First-principles data

When Cd_i diffusion in Cd2OS [I-42d, No. 122] (ion charge: 2, path: the easiest that leads in all three directions) is calculated with r2SCAN on a learned potential's paths, the migration barrier in all three directions is 0.32 eV.
We ran r2SCAN meta-GGA on Hf2Cu4ZnAl [P-3m1, No. 164] and found that its elastic constant (C11) is 242 GPa, its elastic constant (C12) is 102 GPa, its elastic constant (C13) is 85.4 GPa, its elastic constant (C33) is 265 GPa, its elastic constant (C44) is 64.8 GPa and its elastic constant (C14) is 0.9 GPa.
We ran r2SCAN meta-GGA on InVO4 [Cmcm] and found that its thermal expansion at 300 K (a) is 2.4 ppm/K, its thermal expansion at 300 K (b) is 4.2 ppm/K and its thermal expansion at 300 K (c) is 7.7 ppm/K.
When rutile osmium dioxide is calculated with r2SCAN meta-GGA, the density is 11.59 g/cm³, the energy above competing phases is -33 meV/atom, the cohesive energy is 5.65 eV/atom and the states at Fermi level is 0.35 per eV per atom. In experiments on it, the density is 11.4 g/cm³ (rutile) and the cohesive energy is 5.47 eV per atom (heats of formation).
When Sr2Sn3O8 [P63mc, No. 186] is calculated with r2SCAN meta-GGA (remark: signs depend on the cell's orientation), the Pockels coefficient (r33) is 1.88 pm/V, the Pockels coefficient (r51) is -0.30 pm/V and the Pockels coefficient (r13) is -0.19 pm/V.
We ran DFT (PBEsol) on Nb3IrPt2 [P4/mmm, No. 123] and found that its resistivity times mean free path, ρλ (in the basal plane) is 6.601 10⁻¹⁶ Ω m², its resistivity times mean free path, ρλ (along c) is 13.94 10⁻¹⁶ Ω m², its Poisson's ratio (Hill average) is 0.292, its longitudinal speed of sound in a polycrystal is 5.344 km/s, its transverse speed of sound in a polycrystal is 2.895 km/s and its elastic Debye temperature is 383.6 K.
We ran DFT (PBEsol) on LaZnSi [Imma, No. 74] and found that its lowest optical phonon at the zone centre (negative if imaginary) is 76.51 cm⁻¹, its electron-phonon coupling constant λ is 0.333 and its electrons' mean free path at 300 K is 5.839 nm.
When MgTa2Rh3Sb3 [Cc, No. 9] is calculated with r2SCAN meta-GGA, the nearest neighbours (Ta–Rh) is 2.57 Å, the nearest neighbours (Rh–Sb) is 2.62 Å and the nearest neighbours (Mg–Rh) is 2.75 Å.